formula & theory & remark & work of separation [J/m²] \\
\hline
B3 AlSb(110) with a trigonal PtSe$_{2}$(0001) overlayer & r²SCAN+rVV10 & this method failed a lab check: work of separation & 0.11 \\